First-principles data

crystal & space group & method & remark & magnetic moment per formula unit [μB] \\
\hline
ZrW2CrC4 & R3m, no. 160 & MVS & another spin order may be lower & 1.86 \\
MnZnTe2 & R3m, no. 160 & PBEsol & not the ground state & 4.98 \\
Co2PdNi4 & C2/m, no. 12 & PBE & another spin order may be lower & 6.33 \\
NaMgSb & P4/nmm, no. 129 & HSEsol & - & 0.00 \\
NaMnSe2 & P3m1, no. 156 & r²SCAN & - & 4.0 \\
W2VSe4Te2 & P3m1 & rVV10 & - & 0.95 \\
Cu2CoScO5 & P-1 & r2SCAN+U & - & 0.00 \\
Tl2CdO2Cl4 & Cm, no. 8 & r2SCAN+rVV10 & - & 0.00 \\